Computed values

| crystal | symmetry | method | plasma frequency ωp [eV] | Fermi velocity vF (rms) [×10⁵ m/s] | electrical resistivity times electron MFP [×10⁻¹⁶ Ω m²] | minimum plasma frequency [eV] | largest principal value of ωp [eV] | resistivity × MFP along the best axis [×10⁻¹⁶ Ω m²] |
|---|---|---|---|---|---|---|---|---|
| Y4NiPd3 | Pm, No. 6 | r²SCAN | 3.63 | 3.98 | 15.7 | 2.98 | 4.12 | 12.6 |